DFT results

At the r2SCAN meta-GGA level, Mg$_2$Pt$_9$Ge (space group P4/mmm, #123) shows a modulus of elasticity in shear of 78.1 GPa, an E-modulus of 209 GPa, a lateral contraction ratio ν of 0.34, a crystal density of 17.1 g/cm^3, a bulk modulus of elasticity of 214 GPa and a universal elastic anisotropy index of 0.41.
At the r2SCAN meta-GGA level, KZrSnF$_7$ (space group Pmna, #53) shows a largest ω$_{LO}$ among the polar modes of 561 cm-1.
According to TASK, CdHg$_2$Zn$_2$Se$_5$ (space group I-4m2, #119) (on the lattice of MgHg2Zn2Se5) has a calculated bandgap energy of 1.13 eV.
At the HSE06 hybrid DFT level, RhBiS (space group P213) shows a volume per atom of 19.3 Å^3/atom.
According to r2SCAN meta-GGA, Mg$_3$ZrAg$_2$ (space group P4/mmm, #123) has a Mg–Ag nearest-neighbor distance of 2.85 angstrom and a Mg–Zr nearest-neighbor distance of 3.19 angstrom.
At the r2SCAN meta-GGA level, Ti$_2$Co$_3$Sn$_2$ (space group R3m, #160) shows a d ln μ/d ln V of the magnetic moment μ of 3.88 and a bulk modulus of elasticity of 149 GPa.
According to r2SCAN meta-GGA, Na$_3$LiP$_2$O$_7$ (space group C222$_1$, #20) (at 300 K) has a phonon frequency at which cumulative κ$_{lat}$ reaches 90% of the total of 455 cm-1.
According to HSE06 hybrid DFT, V$_2$CrRu$_9$ (space group P4/mmm, #123) has a calculated bandgap energy of 0.00 eV.